Calculated properties

Within GGA-PBE, Al1 Ga2 Sb3 [P3m1, No. 156] is found to have a volume of the conventional unit cell (6 atoms) of 180.7 Å³.
Within GGA-PBE, Li3BO3 [P21/c] is found to have a volume of the conventional unit cell (28 atoms) of 249.5 Å³ and a volume per atom of 8.910 Å³.
Within r²SCAN, BaSrTi2O6 [Fm-3m] is found to have a conventional cell volume of 493.9 Å³, a number of atoms in the cell of 40 and a volume per atom of 12.35 Å³.
I4 Pd1 Rb2 [P4/mmm, No. 123] was studied in r2SCAN+rVV10, where its volume of the conventional unit cell (Z = 1) equals 307.7 Å³.